First-principles data

Calculations on Cu₂HgSnSe₂Te₂ (Fmm2) (uniaxial strain ∥ [010]: +1%, transverse dimensions constant) with SevenNet-0 (machine-learned potential) yield a lowest optical phonon at the zone centre (negative if imaginary) of 32.14 cm⁻¹.

With DFT (PBE), we obtain for LiBO2 (P21/c) a formation energy of -2.39 eV/atom. In experiments on it, the formation enthalpy is -1032.2 kJ/mol (298.15 K).

With DFT (PBEsol), we obtain for WTi₃CN (Amm2) a lowest optical phonon at the zone centre (negative if imaginary) of -40.02 cm⁻¹.

With r2SCAN meta-GGA, we obtain for SrNiCuSi₂ (I4̄m2) (remark: metallic, and in good metals electrons carry most of the heat) a bulk over shear modulus of 1.69, a longitudinal sound speed of 5.65 km/s, a transverse sound speed of 3.25 km/s, a mean sound speed of 3.61 km/s, a Debye temperature of 419 K and a minimum lattice thermal conductivity of 1.0 W/(m K).